| crystal | symmetry | case | method | result |
|---|---|---|---|---|
| TiW3S4Se4 | P3m1 | - | rVV10 | volume 20 Å³/atom |
| Dy4RhCd | F-43m | - | DFT-r2SCAN | bulk modulus 64 GPa |
| Sr2SnS3F2 | Pnma | neutral vacancy on the tin sublattice, Sn-rich limit | DFT-r2SCAN | change of net moment 0.0 μB |
| BaGeIrO6 | P312 | - | DFT-r2SCAN | vibrational free energy (50 K) 68 meV/atom; vibrational free energy (100 K) 65 meV/atom; vibrational free energy (200 K) 55 meV/atom; vibrational free energy (298 K) 37 meV/atom; vibrational free energy (600 K) -52 meV/atom; vibrational free energy (1000 K) -226 meV/atom |
| BaCeV2O8 | P-3m1 | - | DFT-r2SCAN | field gradient Vzz (V) -0.76 ×10²¹ V/m²; field gradient's asymmetry (V) 0.00; quadrupole coupling size (V) 0.951 MHz; highest NQR line (V) 0.204 MHz |
| half-Heusler MgCuSb | F-43m | - | DFT-r2SCAN | vibrational free energy (50 K) 29 meV/atom; vibrational free energy (100 K) 25 meV/atom; vibrational free energy (200 K) 6 meV/atom; vibrational free energy (298 K) -25 meV/atom; vibrational free energy (600 K) -161 meV/atom; vibrational free energy (1000 K) -402 meV/atom |
| CrSbO5 | C2/c | - | r²SCAN+U and HSE06 | electronic permittivity 4.08; ionic permittivity 8.22; refractive index 2.02; birefringence 0.176; reflectance below the gap 0.114; electronic polarisability 11.7 Å³ per formula unit |
| ordered Mg0.5Hg0.5Te | R3m | interstitial copper atom | the study of a defect (r²SCAN+rVV10, against HSE06's band edges) | defect's formation energy in mid-gap, under the growth that favours it 0.60 eV; interstitial's formation energy in mid-gap, from its element 0.60 eV |
| Hf6Zr3N | Cmc21 | - | DFT-r2SCAN | shear modulus 66.9 GPa; Young's modulus 169 GPa; Poisson ratio 0.26; density 10.8 g/cm³; hydrostatic bulk modulus 117 GPa; universal anisotropy index 0.01 |
| NbMnGe | P4/nmm | - | r²SCAN + spin-orbit coupling | spin magnetisation 0.62 T |
| RuGe2 | C2/m | under uniaxial strain of -0.5% in the [100] direction | PET-MAD-S 1.6 (machine-learned potential) | lowest optical phonon at the zone centre (negative if imaginary) 104.0 cm⁻¹ |
| AgBi2RhO6 | R3 | - | DFT-r2SCAN | elastic constant (C11) 180 GPa; elastic constant (C12) 110 GPa; elastic constant (C13) 93.1 GPa; elastic constant (C33) 114 GPa; elastic constant (C44) 31.8 GPa; elastic constant (C14) -1.9 GPa |
| CaRh4Ga2Si | R-3m | - | DFT-r2SCAN | colour CIELAB (L*) 77; colour CIELAB (a*) 0.00; colour CIELAB (b*) 3; colour CIELAB (C*) 3 |
| Ba3GaO4F | I4/mcm | - | DFT-r2SCAN | hole Frohlich coupling 8.09; mean longitudinal polar phonon 42 meV |
| MnFeZn4 | Immm | under +3.38% shear between [100] and [001] | PBEsol+DMFT | largest lasting moment of a d shell in the paramagnet 3.063 μB; largest instantaneous moment of a d shell 3.274 μB |
| CuSbS3 | R-3 | sulfur-site nitrogen, Δμ at the growth limit of lowest defect ΔH_f | r²SCAN+rVV10 with HSE06 band edges | formation energy with Fermi level in mid gap 3.65 eV |
| ordered In0.6Al0.4As | R3m | under uniaxial strain of +1.5% in the [0001] direction | DFT-r2SCAN | energy relative to the unstrained cell 2.030 meV/atom; uniaxial stress, positive in tension 1.662 GPa |
| cubic LaSn3(110)/cubic Ta3Al2C(110) interface | - | - | r²SCAN+rVV10 | work of separation 2.49 J/m²; shortest distance across 2.66 Å; contact potential 0.10 eV |
| KSc2NbO6 | C2/m | - | HSE06+BSE | binding energy of the lowest direct exciton 0.711 eV; energy of the lowest bright exciton 4.205 eV; refractive index at 589 nm with excitons 2.188 |
| Ca5VN5 | Pbcm | - | DFT-r2SCAN | rms displacement along one axis at 298 K (Ca) 0.081 Å; rms displacement along one axis at 298 K (V) 0.061 Å; rms displacement along one axis at 298 K (N) 0.088 Å |
| Zr4AgGa | I422 | under uniaxial strain of -1.6% in the [100] direction | MACE-MPA-0 (machine-learned potential) | lowest optical phonon at the zone centre (negative if imaginary) 52.71 cm⁻¹ |
| BiAl2S4 | P4/nnc | electron transport | r²SCAN + spin-orbit coupling | Seebeck coefficient at 300 K (doping 1e+18 per cm³) -639 μV/K; Seebeck coefficient at 300 K (doping 1e+19 per cm³) -441 μV/K; Seebeck coefficient at 300 K (doping 1e+20 per cm³) -241 μV/K; Seebeck coefficient at 300 K (doping 1e+21 per cm³) -48 μV/K |
| Hg4Se3Te | Cm | - | MACE-MPA-0 (machine-learned potential) | formation energy -0.2 eV/atom |
| Na8Ti5O14 | P-1 | - | r²SCAN shifted to the HSE06 gap | onset of direct absorption at 1 per μm 5.35 eV; calculated onset above band gap 0.02 eV; onset of direct absorption at 10 per μm 5.38 eV; direct absorption at 589 nm 0.00 per μm; efficiency of an ideal solar cell 0.5 μm thick by direct absorption 0.0 % |